Calculated properties

Formula; Space group; Case; Functional; Result
monoclinic Pt2Cu5Au2; C2/m; -; r2SCAN; "energy above hull 38 meV/atom; cohesive energy 4.28 eV/atom; states at Fermi level 0.29 per eV per atom; unenhanced Sommerfeld coefficient 6.12 mJ/(mol K²); density 14.82 g/cm³; formation energy with spin-orbit coupling -0.093 eV/atom"
rhombohedral SrScS2; R-3m; -; r2SCAN; "energy above hull 89 meV/atom; cohesive energy 5.14 eV/atom; states at Fermi level 0.45 per eV per atom; unenhanced Sommerfeld coefficient 4.24 mJ/(mol K²); density 3.75 g/cm³"
hexagonal SrMg6Ga4; P-6m2; -; r2SCAN; "energy above hull 21 meV/atom; cohesive energy 2.37 eV/atom; states at Fermi level 0.29 per eV per atom; unenhanced Sommerfeld coefficient 7.6 mJ/(mol K²); density 3.56 g/cm³"
tetragonal ZrTiMn2Co2; P-4m2; -; PBEsol+DMFT; electronic heat capacity coefficient γ 38.910 mJ/(mol K²)
SrInSi; P63/mmc; -; r2SCAN; "energy above hull 76 meV/atom; cohesive energy 3.40 eV/atom; states at Fermi level 0.31 per eV per atom; unenhanced Sommerfeld coefficient 2.22 mJ/(mol K²); density 4.63 g/cm³"
Co2PtNi2; C2/m; -; PBEsol+DMFT; electronic heat capacity coefficient γ 77.40 mJ/(mol K²)
Mg3YScCo2; C2/m; -; PBEsol+DMFT; electronic heat capacity coefficient γ 14.602 mJ/(mol K²)
orthorhombic Sc2ZrFe; Cmcm; -; r2SCAN; "energy above hull 96 meV/atom; cohesive energy 4.59 eV/atom; states at Fermi level 0.75 per eV per atom; unenhanced Sommerfeld coefficient 7.08 mJ/(mol K²); density 4.79 g/cm³"
orthorhombic KRhPu2S4; Cmcm; -; r2SCAN; "energy above hull 78 meV/atom; cohesive energy 4.74 eV/atom; states at Fermi level 0.84 per eV per atom; unenhanced Sommerfeld coefficient 15.84 mJ/(mol K²); density 6.70 g/cm³; formation energy with spin-orbit coupling -1.659 eV/atom"
rhombohedral MgMnN2; R-3m; -; r2SCAN; "isochoric heat capacity (50 K) 2.4 J/(mol K); isochoric heat capacity (100 K) 16.4 J/(mol K); isochoric heat capacity (200 K) 50.0 J/(mol K); isochoric heat capacity (298 K) 70.0 J/(mol K); isochoric heat capacity (600 K) 90.8 J/(mol K); isochoric heat capacity (1000 K) 96.4 J/(mol K)"
trigonal ordered Ga0.5Al0.5P; P3m1; -; PBEsol; "lowest optical phonon at the zone centre (negative if imaginary) 85.67 cm⁻¹; mean linear thermal expansion coefficient at 300 K 3.633 10⁻⁶/K; thermal expansion coefficient across the c axis at 300 K 3.720 10⁻⁶/K; thermal expansion coefficient along the c axis at 300 K 3.459 10⁻⁶/K; mean Grüneisen parameter at 300 K 0.537; heat capacity at constant pressure at 300 K 42.56 J/(mol K)"
monoclinic HfVGe4; C2/m; -; PBEsol+DMFT; electronic heat capacity coefficient γ 7.818 mJ/(mol K²)
cubic Ta3NbFe4Co4Ga4; P-43m; at 4 GPa; PBEsol+DMFT; electronic heat capacity coefficient γ 90.30 mJ/(mol K²)
cubic Nb3W5; Im-3m; -; PBEsol+DMFT; electronic heat capacity coefficient γ 8.552 mJ/(mol K²)
hexagonal BF3; P6_3/m; -; a learned potential, harmonic, on a structure that the potential relaxed and DFT didn't; "ratio of the lowest phonon gap's upper edge to its lower (1 if there is no gap) by a learned potential 3.45; zero-point energy by a learned potential 91.7 meV per atom; vibrational entropy at 298 K by a learned potential 113.2 J/(mol K)"
hexagonal ZrZn5; P6/mmm; -; r2SCAN; "energy above hull 60 meV/atom; cohesive energy 2.37 eV/atom; states at Fermi level 0.33 per eV per atom; unenhanced Sommerfeld coefficient 4.68 mJ/(mol K²); density 7.53 g/cm³"